{"formula": "cesium copper niobium selenide (Cs2CuNbSe4)", "sg": "Fddd", "xc": "r2SCAN with spin–orbit coupling", "hole-band spin splitting [meV]": 0.00, "spin-splitting parameter α of the valence band [eV Å]": 0.00, "spin splitting of the conduction band [meV]": 0.00, "spin-splitting strength α in the conduction band [eV Å]": 0.00}
{"formula": "lanthanum bismuth tantalum oxide (LaBi2TaO7)", "sg": "Imma", "xc": "r2SCAN with spin–orbit coupling", "hole-band spin splitting [meV]": 0.00, "spin-splitting parameter α of the valence band [eV Å]": 0.00, "spin splitting of the conduction band [meV]": 0.00, "spin-splitting strength α in the conduction band [eV Å]": 0.00}
{"formula": "Ta3SBr4Cl3", "sg": "P3m1", "xc": "r2SCAN with spin–orbit coupling", "hole-band spin splitting [meV]": 17, "spin-splitting parameter α of the valence band [eV Å]": 0.08, "spin splitting of the conduction band [meV]": 8, "spin-splitting strength α in the conduction band [eV Å]": 0.10}
{"formula": "AcGa(PO4)2", "sg": "P-3", "xc": "r2SCAN with spin–orbit coupling", "hole-band spin splitting [meV]": 0.00, "spin-splitting parameter α of the valence band [eV Å]": 0.00, "spin splitting of the conduction band [meV]": 0.00, "spin-splitting strength α in the conduction band [eV Å]": 0.00}
{"formula": "K4SnSiSe6", "sg": "P1", "xc": "r2SCAN with spin–orbit coupling", "hole-band spin splitting [meV]": 42, "spin splitting of the conduction band [meV]": 0.00, "spin-splitting strength α in the conduction band [eV Å]": 0.06}